formula & symmetry & theory & result \\
\hline
Cd2Hf3B4 & P-3m1, No. 164 & DFT (r2SCAN) & shear modulus 77 GPa; Young's modulus 196 GPa \\
Mg8IrAu2 & C2/m & DFT (r2SCAN) & shear modulus 29.9 GPa; Young's modulus 77.9 GPa; Poisson ratio 0.30; density 6.23 g/cm³; hydrostatic bulk modulus 64.3 GPa; universal anisotropy index 0.81 \\
Mn2ErGe2 & I4/mmm, No. 139 & DFT (r2SCAN) & shear modulus 49.2 GPa; Young's modulus 124 GPa; Poisson ratio 0.26; density 7.91 g/cm³; hydrostatic bulk modulus 87.0 GPa; universal anisotropy index 0.01 \\
MnCaC & P4/nmm, No. 129 & r2SCAN+rVV10 & shear modulus 44.9 GPa; Young's modulus 111 GPa; Poisson ratio 0.24; density 3.66 g/cm³; hydrostatic bulk modulus 67.7 GPa; universal anisotropy index 2.9 \\
WFeZn2O6 & P1, No. 1 & r2SCAN+U & shear modulus 59.8 GPa; Young's modulus 159 GPa; Poisson ratio 0.33; density 7.11 g/cm³; hydrostatic bulk modulus 155 GPa; universal anisotropy index 0.19 \\
Ga2Cu13 & C2/m, No. 12 & DFT (r2SCAN) & shear modulus 48 GPa; Young's modulus 131 GPa \\
Li2PoO4 & P4122, No. 91 & DFT (r2SCAN) & shear modulus 38 GPa; Young's modulus 96 GPa \\
GaZn2Cu9 & P4/mmm, No. 123 & DFT (r2SCAN) & shear modulus 45.7 GPa; Young's modulus 124 GPa; Poisson ratio 0.36; density 8.91 g/cm³; hydrostatic bulk modulus 149 GPa; universal anisotropy index 3.6 \\
Pt3Y8Se4S & R-3m, No. 166 & DFT (r2SCAN) & shear modulus 35.7 GPa; Young's modulus 92.7 GPa; Poisson ratio 0.30; density 7.04 g/cm³; hydrostatic bulk modulus 76.2 GPa; universal anisotropy index 0.37 \\
TiMn2O6 & P42/mnm, No. 136 & DFT (r2SCAN) & shear modulus 122 GPa; Young's modulus 315 GPa \\
SrBaAsI & R3m, No. 160 & r2SCAN+rVV10 & shear modulus 17.4 GPa; Young's modulus 43.5 GPa; Poisson ratio 0.25; density 4.63 g/cm³; hydrostatic bulk modulus 29.1 GPa; universal anisotropy index 0.56 \\
PrNa2AsSeS3 & P21, No. 4 & r2SCAN+rVV10 & shear modulus 22 GPa; Young's modulus 53 GPa \\
Ta2Co & I4/mcm & DFT (r2SCAN) & shear modulus 83 GPa; Young's modulus 222 GPa \\
Al3Ir2NiTi2Sc & Amm2, No. 38 & DFT (r2SCAN) & shear modulus 77.3 GPa; Young's modulus 201 GPa; Poisson ratio 0.30; density 8.05 g/cm³; hydrostatic bulk modulus 165 GPa; universal anisotropy index 0.27 \\
In3GaSb4 & I-42m & r2SCAN+rVV10 & shear modulus 24.9 GPa; Young's modulus 63.7 GPa; Poisson ratio 0.28; density 5.67 g/cm³; hydrostatic bulk modulus 48.1 GPa; universal anisotropy index 0.55 \\
cubic perovskite SrCrO3 & Pm-3m & DFT (r2SCAN) & shear modulus 114 GPa; Young's modulus 285 GPa \\
Cu(NH3)2CO3 & P21/c, No. 14 & r2SCAN+rVV10 & shear modulus 14.1 GPa; Young's modulus 36.6 GPa; Poisson ratio 0.30; density 2.49 g/cm³; hydrostatic bulk modulus 29.6 GPa; universal anisotropy index 0.62 \\
Zn16RuY2 & R3m, No. 160 & DFT (r2SCAN) & shear modulus 51.3 GPa; Young's modulus 131 GPa; Poisson ratio 0.28; density 7.50 g/cm³; hydrostatic bulk modulus 98.6 GPa; universal anisotropy index 0.08 \\
Sr3Pt2 & R-3 & DFT (r2SCAN) & shear modulus 18 GPa; Young's modulus 46 GPa \\
Ti6PtAu & Pm-3 & DFT (r2SCAN) & shear modulus 73.8 GPa; Young's modulus 191 GPa; Poisson ratio 0.29; density 8.71 g/cm³; hydrostatic bulk modulus 153 GPa; universal anisotropy index 0.12 \\
Eu4B4O11F2 & C2/c, No. 15 & DFT (r2SCAN) & shear modulus 67.9 GPa; Young's modulus 175 GPa; Poisson ratio 0.29; density 6.52 g/cm³; hydrostatic bulk modulus 139 GPa; universal anisotropy index 0.15 \\
RuCrAs & Pnma, No. 62 & DFT (r2SCAN) & shear modulus 84.5 GPa; Young's modulus 215 GPa; Poisson ratio 0.27; density 8.50 g/cm³; hydrostatic bulk modulus 154 GPa; universal anisotropy index 0.17 \\
CaMgCu2Ga2 & P-3m1 & DFT (r2SCAN) & shear modulus 42.5 GPa; Young's modulus 105 GPa; Poisson ratio 0.24; density 5.04 g/cm³; hydrostatic bulk modulus 65.4 GPa; universal anisotropy index 0.67 \\
C9H14Br2O2 & P-1, No. 2 & r2SCAN+rVV10 & shear modulus 6.9 GPa; Young's modulus 17.2 GPa; Poisson ratio 0.25; density 2.01 g/cm³; hydrostatic bulk modulus 11.3 GPa; universal anisotropy index 0.44 \\
BaTa2N4 & Cc & DFT (r2SCAN) & shear modulus 19.3 GPa; Young's modulus 49.3 GPa; Poisson ratio 0.28; density 6.80 g/cm³; hydrostatic bulk modulus 30.8 GPa; universal anisotropy index 3.2 \\
InPdIrZr & F-43m, No. 216 & DFT (r2SCAN) & shear modulus 35.6 GPa; Young's modulus 100 GPa; Poisson ratio 0.41; density 12 g/cm³; hydrostatic bulk modulus 179 GPa; universal anisotropy index 6.7 \\
MnTi3 & P4/mmm, No. 123 & DFT (r2SCAN) & shear modulus 47.9 GPa; Young's modulus 128 GPa; Poisson ratio 0.34; density 5.40 g/cm³; hydrostatic bulk modulus 129 GPa; universal anisotropy index 1.0 \\
NiPt6Al2 & Fmmm & DFT (r2SCAN) & shear modulus 81.5 GPa; Young's modulus 219 GPa; Poisson ratio 0.34; density 16.6 g/cm³; hydrostatic bulk modulus 232 GPa; universal anisotropy index 0.57 \\
Rh3CuSr2O8 & Cm, No. 8 & DFT (r2SCAN) & shear modulus 25.7 GPa; Young's modulus 71.3 GPa; Poisson ratio 0.39; density 5.89 g/cm³; hydrostatic bulk modulus 88.2 GPa; universal anisotropy index 6.1 \\
CrBa3N3 & P63/m, No. 176 & DFT (r2SCAN) & shear modulus 20.9 GPa; Young's modulus 52.2 GPa; Poisson ratio 0.25; density 5.12 g/cm³; hydrostatic bulk modulus 28.4 GPa; universal anisotropy index 0.87 \\
Zn4Sb3Te & I-42m, No. 121 & r2SCAN+rVV10 & shear modulus 4 GPa; Young's modulus 11 GPa \\
HfAu2Zn8 & Immm & DFT (r2SCAN) & shear modulus 31.0 GPa; Young's modulus 83.8 GPa; Poisson ratio 0.35; density 10.4 g/cm³; hydrostatic bulk modulus 94.7 GPa; universal anisotropy index 2.5 \\